Simulation summary

Formula	Space group	Method	Result
NbLiCl$_3$	P6$_3$/mmc	GGA-PBE	unit cell volume (10 atoms) 289.6 Å³
MoAl2	P2/m	GGA-PBEsol	cell volume V 91.06 Å³; number of formula units Z 2
CoIrSrSi$_2$	I$\bar{4}$m2	HSE06 hybrid DFT	unit cell volume 170.7 Å³; number of formula units Z 2
AmAl$_4$Gd$_3$O$_{12}$	Pm	r2SCAN meta-GGA	unit-cell volume 208.6 Å³; number of atoms in the cell 20
MoCu$_3$AsSe$_3$	Pma2	r2SCAN meta-GGA	cell volume V (16 atoms) 348.3 Å³
Ge3N4	I-43d	rev-vdW-DF2	unit-cell volume (Z = 4) 327.6 Å³; volume per atom 11.70 Å³
Co$_2$ZrHfMg$_3$Ba$_2$	Pm	GGA-PBE	volume of the unit cell (Z = 1) 228.2 Å³
Rh$_7$Ir	Fm$\bar{3}$m	HSE12	conventional cell volume (Z = 4) 431.4 Å³
AgCsC$_2$	P4$_2$/mmc	r2SCAN meta-GGA	unit cell volume (8 atoms) 242.1 Å³
W$_3$Nb$_2$	R$\bar{3}$m	r2SCAN meta-GGA	volume of the conventional unit cell (hexagonal axes, Z = 3) 249.0 Å³
Ca2Cd2As2Se	R-3m	r2SCAN+rVV10	unit cell volume (hexagonal axes) 513.9 Å³; number of atoms in the cell 21
LaPt2GaAl	P4/nmm	r2SCAN meta-GGA	unit cell volume 194.6 Å³; number of formula units Z 2
Mo$_6$V$_2$Ti	C2/m	r2SCAN meta-GGA	cell volume (18 atoms) 271.4 Å³; volume per atom 15.08 Å³
D022 Al$_3$Ti	I4/mmm	GGA-PBE	unit cell volume (Z = 2) 127.5 Å³
GdBa$_2$O$_3$F	P4/nmm	r2SCAN meta-GGA	unit cell volume (14 atoms) 267.7 Å³
PuPtMnO$_6$	C2/c	r2SCAN+U	cell volume V 423.7 Å³; number of atoms in the cell 36
Sn$_4$Co	Ccce	GGA-PBEsol	conventional cell volume (Z = 4) 432.3 Å³; volume per atom 21.62 Å³
Cu$_4$PtNb	F$\bar{4}$3m	SevenNet-0 (machine-learned potential)	unit cell volume (24 atoms) 317.9 Å³
Ti2CB	P-3m1	SCAN	unit cell volume 129.5 Å³; number of formula units Z 3
Bi$_4$KO$_6$I	P6/mmm	MACE-MPA-0 (machine-learned potential)	unit cell volume 346.1 Å³; number of formula units Z 1
simple cubic Ge	-	r2SCAN meta-GGA	volume of the unit cell (1 atom) 19.13 Å³
AlLiO$_2$	P6$_3$/mmc	PET-OMAD-S (machine-learned potential)	cell volume 78.23 Å³; number of formula units Z 2; volume per atom 9.778 Å³
FeAlO$_5$P	P2$_1$/c	r2SCAN+U	unit-cell volume (32 atoms) 409.9 Å³
1T-TiTe$_2$	P$\bar{3}$m1	PBE+D3(BJ)	volume of the unit cell (Z = 1) 75.36 Å³